Calculated properties

With r²SCAN, we obtain for Li₂Cu₂O₃ (I4/mmm, tetragonal) a unit-cell volume of 125.7 Å³ and a number of atoms in the cell of 14. Calculations on TlCuMn2Cl8 (P-3) with r2SCAN+U+rVV10 yield a cell volume (12 atoms) of 286.8 Å³. Calculations on HoHP4O12 (P21/c) with r²SCAN yield a unit cell volume (72 atoms) of 915.1 Å³. Calculations on Ba2TiSnO6 (Pmm2) with GGA-PBE yield a volume of the conventional unit cell of 140.8 Å³ and a number of atoms in the cell of 10. Calculations on V₂TeSe₃ (Pm, monoclinic) with r2SCAN+rVV10 yield a unit cell volume of 130.9 Å³, a number of formula units Z of 1 and a volume per atom of 21.82 Å³. Calculations on RbBa₂PuI₈ (P2/m, monoclinic) with r2SCAN+U yield a unit-cell volume of 633.2 Å³ and a number of atoms in the cell of 12. With GGA-PBEsol, we obtain for VW₂Ge₃Si₃ (Cm, monoclinic) a cell volume (18 atoms) of 250.0 Å³. Calculations on SrPdTe (P-6m2) with GGA-PBEsol yield a unit cell volume (Z = 1) of 77.61 Å³ and a volume per atom of 25.87 Å³. With LDA, we obtain for Ag3PSe4 (P-43m) a unit cell volume (Z = 1) of 193.5 Å³. Calculations on WAu₂Ni₂ (C2/m, monoclinic) with MACE-MPA-0 (machine-learned potential) yield a cell volume V (10 atoms) of 145.8 Å³. With r²SCAN, we obtain for TaNb₃S₈ (Immm, orthorhombic) a cell volume of 488.6 Å³ and a number of formula units Z of 2. With LDA, we obtain for CsRb₃S₂ (P4̄m2, tetragonal) a volume of the conventional unit cell of 221.4 Å³ and a number of atoms in the cell of 6. Calculations on Heusler Ru2MnSi (Fm-3m) with SCAN yield a unit cell volume (16 atoms) of 200.6 Å³. With rev-vdW-DF2, we obtain for monoclinic Ba₂TiO₄ a cell volume of 494.2 Å³ and a number of atoms in the cell of 28. With GGA-PBEsol, we obtain for B20 RhSi a conventional cell volume (Z = 4) of 102.1 Å³. Calculations on TiNb (Cmmm) with GGA-PBEsol yield a unit cell volume (Z = 2) of 67.61 Å³ and a volume per atom of 16.90 Å³.